Task: estimate the PBE with saddles result for Cu_(1−x)In_x (x = 0.15%) with 70 nm crystallites and Σ5(310) grain boundaries.
Answer: activation energy of the metal in the covered boundary 1.07 eV, solute left in the grains 0.000 at%, segregation energy -0.846 eV and log10 of the lifetime in hours 3.56

Q: What does r²SCAN+U give for PbMnCl6 [#148]?
A: The volume is 25.3 Å³ per atom.

Q: What does GGA-PBEsol give for LiAg3Br4 [#221]?
A: The longitudinal speed of sound in a polycrystal is 3.228 km/s, the transverse speed of sound in a polycrystal is 1.401 km/s and the elastic Debye temperature is 166.9 K.

Task: estimate the GGA-PBEsol result for Si5Sn [#155].
Answer: lowest optical phonon at the zone centre (negative if imaginary) 79.42 cm⁻¹

Task: estimate the a learned potential, at 300 K with vibrations, on a structure that the potential relaxed and DFT didn't result for Mo3Te2Br2 [#146].
Answer: volume at 300 K with vibrations by a learned potential 24.76 Å³ per atom

Task: estimate the r²SCAN+rVV10 result for Li2Ti3S6 [#148].
Answer: width of the clear window above the lowest plasmon 0.00 eV, width of the hyperbolic range of photon energy 0.43 eV, chroma C* 20, lightness L* 63, redness a* 0.00 and yellowness b* 20

Task: estimate the r²SCAN+rVV10 result for BaB2S4 [P4/nbm].
Answer: density 3.23 g/cm³, energy above competing phases 32 meV/atom and cohesive energy 5.01 eV/atom

Q: What does r²SCAN+rVV10 give for BaRuSi [#129]?
A: The formation energy is -0.61 eV per atom.